Ba3PN (Pmc2_1); r²SCAN+rVV10; bulk modulus B: 31 GPa